rhombohedral SnCrTe₃ in R3̄, rhombohedral by r2SCAN+SOC → orbital moments (spins along c, Te) 0.010 μB
monolayer GaSe on Ti3C2Cl2 by r2SCAN+rVV10 → unrelaxed work of separation 0.225 J/m², spacing 3.46 Å, work function of the contact 4.53 eV, change of vacuum level on adding the sheet 0.0527 eV
monoclinic Ag₂CO₃, neutral C vacancy, C-rich by r²SCAN → unrelaxed formation energy 9.08 eV
Ba2SrAs4 in Fdd2, C on As's site, site 16b at 0.08 0 0.01, in the growth that favours it most by r2SCAN+rVV10 with HSE06 band edges → formation energy with Fermi level at valence band top (charge +1) 2.63 eV, formation energy with Fermi level at valence band top (charge 0) 3.38 eV, formation energy with Fermi level at valence band top (charge -1) 4.41 eV
orthorhombic Al₂Pd₈Zr in Immm, orthorhombic by r²SCAN → nearest neighbours (Pd–Al) 2.53 Å, nearest neighbours (Zr–Pd) 2.72 Å
monoclinic AgSeF₅ in Cc, monoclinic, electrons by r2SCAN+SOC → Seebeck coefficient at 900 K (doping 1e+18 per cm³) -741 μV/K, Seebeck coefficient at 900 K (doping 1e+19 per cm³) -543 μV/K, Seebeck coefficient at 900 K (doping 1e+20 per cm³) -346 μV/K, Seebeck coefficient at 900 K (doping 1e+21 per cm³) -158 μV/K
orthorhombic BiSbSe₃ in Pnma, orthorhombic by HSE06+D3 → magnetic moment 0.00 μB per atom
rhombohedral ordered Ga₀.₈₇₅Al₀.₁₂₅As₀.₈₇₅Sb₀.₁₂₅ in R3m, rhombohedral, neutral antisite Ga on the As sublattice (site 5 of 7), 48-atom cell, from the pure elements by PET-OMat-S (machine-learned potential) → formation energy 1.83 eV
cubic BiNaRb₂F₆ in Fm3̄m, cubic, electrons by r2SCAN+SOC → Seebeck coefficient at 900 K (doping 1e+18 per cm³) -778 μV/K, Seebeck coefficient at 900 K (doping 1e+19 per cm³) -580 μV/K, Seebeck coefficient at 900 K (doping 1e+20 per cm³) -381 μV/K, Seebeck coefficient at 900 K (doping 1e+21 per cm³) -180 μV/K
NaHF2 in I4/mcm, electrons by HSE06+SOC → Seebeck coefficient at 900 K (doping 1e+18 per cm³) -562 μV/K, Seebeck coefficient at 900 K (doping 1e+19 per cm³) -365 μV/K, Seebeck coefficient at 900 K (doping 1e+20 per cm³) -179 μV/K
cubic IrIn₈O₈ in Fm3̄m, cubic by r²SCAN → mean spins within spheres (Ir) 0.05 μB, mean spins within spheres (O) 0.05 μB
hexagonal ScCsTe₂ in P6₃/mmc, hexagonal by LDA (VWN) → hole mass (harmonic mean over directions) 0.325 m_e